First-principles data

[DFT-LDA] Na [Im-3m, No. 229]: cell volume V (2 atoms) = 69.65 Å³, volume per atom = 34.82 Å³
[r²SCAN] RbAlBr4 [Pnma]: unit cell volume (24 atoms) = 877.0 Å³
[HSE] CuGaSi₂As₄ [I-4, No. 82]: unit cell volume = 338.6 Å³, number of formula units Z = 2, volume per atom = 21.16 Å³
[DFT-LDA] indium gallium aluminum arsenide (In₂GaAlAs₄) [Pmm2, No. 25]: cell volume = 198.0 Å³, number of atoms in the cell = 8, volume per atom = 24.75 Å³
[GGA-PBEsol] Si₂Se₃S [Fmm2, No. 42]: volume of the unit cell = 470.1 Å³, number of atoms in the cell = 24
[r2SCAN+rVV10] calcium tin sulfide (Ca₂SnS₄) [P2/m, No. 10]: volume of the unit cell = 320.9 Å³, number of formula units Z = 2, volume per atom = 22.92 Å³
[r²SCAN] cesium silver vanadium sulfide (Cs₂AgVS₄) [Fddd, No. 70]: unit-cell volume (Z = 8) = 1995 Å³, volume per atom = 31.17 Å³
[r2SCAN+rVV10] AgCuAs2Se4 [Fmm2]: unit cell volume (Z = 4) = 659.5 Å³
[GGA-PBEsol] Ba-Pd-Zn-Al compound BaPdZnAl [R3m, No. 160]: volume of the conventional unit cell (hexagonal axes) = 288.1 Å³, number of formula units Z = 3
[r²SCAN] Mg-Pd compound Mg₅Pd [Cmmm, No. 65]: volume of the conventional unit cell = 232.9 Å³, number of atoms in the cell = 12
[Stillinger-Weber (force field)] CdZn3S4 [Cm]: volume of the unit cell = 337.1 Å³, number of formula units Z = 2
[r²SCAN] ScGe₃O₆H₃ [R3m, No. 160]: unit cell volume (hexagonal axes) = 550.3 Å³, number of atoms in the cell = 39, volume per atom = 14.11 Å³